Computed values

crystal	space group	method	result
USnSe4	C2/m	r2SCAN+rVV10	sizes of spin moments (with spin-orbit coupling, U) 1.60 μB
Ba2Mn2Sb2O	P63/mmc	r2SCAN+rVV10	sizes of spin moments (with spin-orbit coupling, Mn) 3.67 μB
Na2Mn2PaSe6	C2/m	r2SCAN+rVV10	sizes of spin moments (with spin-orbit coupling, Mn) 4.15 μB; sizes of spin moments (with spin-orbit coupling, Pa) 0.21 μB; net spin moment (with spin-orbit coupling) 8.99 μB per formula unit
UIBr3	C2/m	r2SCAN+rVV10	sizes of spin moments (with spin-orbit coupling, U) 1.84 μB